Computed values

We ran Boltzmann equation in the hybrid HSE06, with Mg's mass set to 11.5 on MgBe2N2 in P-3m1 (temperature: 300, grain: 20, mass of: Mg, mass: 11.5) and found that its mean lattice thermal conductivity at 300 K by the Boltzmann equation in HSE06, with one element's mass changed is 61.56 W/(m K), its lattice thermal conductivity in its best direction at 300 K by the Boltzmann equation in HSE06, with one element's mass changed is 71.96 W/(m K), its lattice thermal conductivity in its worst direction at 300 K by the Boltzmann equation in HSE06, with one element's mass changed is 40.77 W/(m K), its ratio of the best direction's lattice thermal conductivity to the worst's at 300 K by the Boltzmann equation in HSE06, with one element's mass changed is 1.76, its mean lattice thermal conductivity with one isotope of each element at 300 K by the Boltzmann equation in HSE06, with one element's mass changed is 66.78 W/(m K) and its mean width of the phonons, as a share of their frequency, at 300 K by the Boltzmann equation in HSE06, with one element's mass changed is 0.45 %.